DFT results

interfacial gallium impurity on silicon lattice sites, NiSi2(001) on Si(001), 2D concentration of 1.69×10¹⁴ atoms per cm²
functional: HSE06
remark: the reference site may not be converged; an idealized interface; the same calculation in r2SCAN failed its lab check
segregation energy relative to bulk silicon: -1.15 eV
E_seg (relative to bulk NiSi2): 0.19 eV
energy to move the dopant from the silicon interior to the NiSi2 interior: -1.33 eV

H as an interstitial at the interface of TiC(111) on 4H-SiC(0001), 3.05×10¹⁴ per cm²
functional: HSE06
remark: a nearly equal site gives another shift; the reference site may not be converged; a lone dopant may differ; an idealized interface; the same calculation in r2SCAN failed its lab check on Si and Ge
segregation energy from bulk 4H-SiC: -2.90 eV
E_seg (relative to bulk TiC): -0.66 eV
E_seg(from bulk 4H-SiC) − E_seg(from bulk TiC): -2.24 eV

oxygen interstitial at the CoSi2(110)/Si(110) interface, 2D concentration of 1.59×10¹⁴ atoms per cm²
functional: r2SCAN
remark: the contact is strongly strained; an idealized interface; this method failed its lab check
segregation energy relative to bulk silicon: -0.07 eV
E_seg (relative to bulk CoSi2): -1.42 eV
energy to move the dopant from the silicon interior to the CoSi2 interior: 1.35 eV

H as an interstitial at the interface of C49-TiSi2(010) on Si0.5Ge0.5(001), 1.62×10¹⁴ per cm²
functional: HSE06
remark: an idealized interface; the same calculation in r2SCAN failed its lab check
E_seg (relative to bulk Si0.5Ge0.5): -1.85 eV
dopant segregation energy, C49-TiSi2 bulk to interface: -1.04 eV
ΔE(Si0.5Ge0.5 → C49-TiSi2) for the dopant, bulk to bulk: -0.81 eV
n-type SBH modulation by the interfacial dopant, relative to the undoped contact: 0.04 eV

P in place of Ge or Si at the interface of C49-TiSi2(010) on Si0.5Ge0.5(001), 1.62×10¹⁴ per cm²
functional: HSE06
remark: the reference site may not be converged; an idealized interface; the same calculation in r2SCAN failed its lab check
E_seg (relative to bulk Si0.5Ge0.5): -1.81 eV
dopant segregation energy, C49-TiSi2 bulk to interface: -1.08 eV
ΔE(Si0.5Ge0.5 → C49-TiSi2) for the dopant, bulk to bulk: -0.73 eV